DFT results

tetragonal TiRhPt2 (space group P4/mmm) by r2SCAN → real part of the dielectric function at 633 nm 13, imaginary permittivity ε″ at 633 nm 46